Computed values

At the DFT-r2SCAN level, ytterbium magnesium silicide (Yb<sub>2</sub>MgSi<sub>2</sub>) [P4/mbm, tetragonal] shows a mean Bader charge on ytterbium atoms of 1.32 e, a mean Bader charge on magnesium atoms of 1.05 e and a mean Bader charge on silicon atoms of -1.84 e.
At the HISS level, MoAl<sub>2</sub> intermetallic [I4/mmm, tetragonal] shows a computed E<sub>g</sub> of 0.00 eV. Measurements on MoAl2 (phase not stated) find a band gap of 0 eV (metallic, no gap).